Calculations on Au in #194 with r2SCAN+rVV10 yield a unit cell volume (6 atoms) of 103.4 Å³ and a volume per atom of 17.24 Å³.
Calculations on Hf2TiN in Immm with DFT (r2SCAN) yield a cell volume V (Z = 2) of 129.8 Å³.
With DFT (r2SCAN), we obtain for FePdCu in P3m1 a unit cell volume of 39.27 Å³ and a number of formula units Z of 1.
With DFT (r2SCAN), we obtain for thallium palladium sulfide (TlPd₂S₃) in #164 a unit-cell volume (12 atoms) of 260.3 Å³ and a volume per atom of 21.69 Å³.
With DFT (LDA), we obtain for Ge1 Ni1 Pd1 Si1 in #31 a unit cell volume (Z = 2) of 108.5 Å³.
Calculations on manganese iron germanide (MnFeGe) in #194 with DFT-PBEsol yield a cell volume V of 70.74 Å³ and a number of atoms in the cell of 6.
With DFT (r2SCAN), we obtain for strontium chromium arsenide (SrCr₂As₂) in #139 a conventional cell volume (10 atoms) of 208.9 Å³ and a volume per atom of 20.89 Å³.
With r2SCAN+rVV10, we obtain for barium gadolinium zinc oxide (BaGd₂ZnO₅) in #62 a unit cell volume of 508.3 Å³ and a number of formula units Z of 4.
With DFT (r2SCAN), we obtain for europium dysprosium niobium oxide (Eu₂DyNbO₆) in #87 a conventional cell volume (20 atoms) of 279.2 Å³.
With DFT (r2SCAN), we obtain for yttrium magnesium scandium selenide (Y₃MgSc₃Se₈) in #166 a unit-cell volume (hexagonal axes) of 1047 Å³ and a number of atoms in the cell of 45.
Calculations on 3R-CuInO₂ with PET-OMAD-S+D3(BJ) (machine-learned potential) yield a cell volume V (hexagonal axes, Z = 3) of 160.6 Å³.
Calculations on barium tantalum oxide (BaTaO₃) in #221 with DFT (r2SCAN) yield a cell volume V of 68.50 Å³, a number of formula units Z of 1 and a volume per atom of 13.70 Å³.